At the DFT (r2SCAN) level, Y3AsP2 [#164] shows a DOS at E_F of 0.077 per eV per atom.
At the DFT (r2SCAN) level, Ba6Ag5Bi [#71] shows a DOS at E_F of 0.79 per eV per atom.
At the DFT (r2SCAN) level, TiCr [#194] shows a DOS at E_F of 0.40 per eV per atom.
According to DFT (r2SCAN), Ba10Al3Ge7 [#193] has a DOS at E_F of 0.25 per eV per atom.
According to DFT (r2SCAN), SrCdSi [#194] has a DOS at E_F of 0.070 per eV per atom.
At the DFT (r2SCAN) level, DyNiAl [#189] shows a DOS at E_F of 0.78 per eV per atom.
At the DFT (r2SCAN) level, CaCu5-type ThFe5 shows a DOS at E_F of 0.70 per eV per atom.
According to DFT (r2SCAN), NiRh14Al [P4/mmm] has a DOS at E_F of 1.11 per eV per atom.